Compound & Space group & Theory & Remark & Result \\
\hline
La3RhPt2In3 & #189 & r2SCAN & - & cell volume (Z = 1) 214.4 Å³; volume per atom 23.82 Å³ \\
B2 sodium iodide & - & PBE & - & unit cell volume 67.07 Å³; number of formula units Z 1; volume per atom 33.53 Å³ \\
Ni2Ru & #12 & r2SCAN & - & unit-cell volume (12 atoms) 139.3 Å³ \\
B2 cobalt monoaluminide & - & r2SCAN & - & unit cell volume 22.50 Å³; number of atoms in the cell 2 \\
RbNb(PO4)2 & #148 & r2SCAN & - & unit cell volume (hexagonal axes) 559.4 Å³; number of formula units Z 3 \\
Nb8Ir & #139 & r2SCAN & - & unit-cell volume (Z = 2) 314.4 Å³ \\
NbNiSi & Pnma & HISS & - & unit cell volume 157.8 Å³; number of formula units Z 4 \\
Rb2LaReN4 & I-4 & SevenNet-l3i5 (machine-learned potential) & doubtful: it relaxed to a cell whose proportions differ from the given one's by over 8% & unit cell volume 347.4 Å³; number of atoms in the cell 16; volume per atom 21.72 Å³ \\
Sr4Ga6O9Cl8 & #148 & r2SCANh & - & unit cell volume (hexagonal axes, 162 atoms) 2884 Å³; volume per atom 17.80 Å³ \\
Ca2BiI & #166 & MACE-MPA-0 (machine-learned potential) & - & cell volume V (hexagonal axes, Z = 3) 447.3 Å³; volume per atom 37.27 Å³ \\
ordered MgSe0.25S0.25Te0.5 & #1 & r2SCAN & - & cell volume 458.8 Å³; number of atoms in the cell 16; volume per atom 28.68 Å³ \\
Mg2V2O7 (magnesium pyrovanadate) & #2 & PBEsol & - & unit cell volume (22 atoms) 265.9 Å³ \\
ordered BeTe0.5Se0.5 & #160 & r2SCAN & - & volume of the unit cell (hexagonal axes, 12 atoms) 238.9 Å³; volume per atom 19.91 Å³ \\
Cs2YScSe4 & #164 & r2SCAN & - & conventional cell volume (Z = 1) 247.6 Å³; volume per atom 30.95 Å³ \\
ordered Al0.5Ga0.5P & #115 & LDA & - & volume of the conventional unit cell (4 atoms) 80.32 Å³ \\
NaIn(CO3)2 & R-3 & HSE06 & - & cell volume (hexagonal axes, 30 atoms) 341.7 Å³; volume per atom 11.39 Å³ \\
ordered Ba0.75Sr0.25O & #221 & PBEsol & - & unit cell volume (8 atoms) 158.6 Å³ \\
ordered GaP0.5As0.5 & #123 & r2SCAN & - & volume of the unit cell 71.40 Å³; number of atoms in the cell 4; volume per atom 17.85 Å³ \\
OsGe & P213 & r2SCAN & - & unit cell volume (8 atoms) 118.0 Å³ \\
X2 phase yttrium oxyorthosilicate & - & PET-MAD-S 1.6 (machine-learned potential) & - & unit-cell volume 857.7 Å³; number of formula units Z 8; volume per atom 13.40 Å³ \\
ordered CdHf0.5Ti0.5O3 & #146 & PBE & - & unit cell volume (hexagonal axes) 388.0 Å³; number of atoms in the cell 30 \\
ScMgGa4 & #71 & r2SCAN & - & unit cell volume (12 atoms) 212.3 Å³; volume per atom 17.69 Å³ \\
Zr6In4AlGa & #139 & HISS & - & volume of the unit cell (24 atoms) 498.4 Å³; volume per atom 20.77 Å³ \\
ZrNbNi6 & P-6m2 & r2SCAN & - & volume of the conventional unit cell 99.20 Å³; number of formula units Z 1; volume per atom 12.40 Å³ \\
CaIn2O4 (calcium indium oxide) & #227 & r2SCAN+rVV10 & - & unit cell volume (56 atoms) 792.4 Å³; volume per atom 14.15 Å³ \\
CdZn3Se3Te & Pmm2 & Stillinger-Weber (force field) & - & unit-cell volume 203.0 Å³; number of formula units Z 1 \\
Mn3PtH & #115 & r2SCAN & - & cell volume (Z = 1) 59.90 Å³ \\
Mn3Zn11 & Cmmm & r2SCAN & - & unit cell volume (Z = 2) 388.4 Å³ \\
AlB2 (aluminium diboride) & #141 & r2SCAN & - & cell volume 99.36 Å³; number of atoms in the cell 12 \\
La4GaSnO & #63 & r2SCAN & - & cell volume V 812.8 Å³; number of formula units Z 4; volume per atom 29.03 Å³ \\
Cr3Si (trichromium silicide) & #225 & PET-OMat-S (machine-learned potential) & - & unit cell volume (16 atoms) 188.5 Å³ \\
Y2PTe2S & #164 & PET-OMat-S (machine-learned potential) & - & unit-cell volume 148.2 Å³; number of formula units Z 1 \\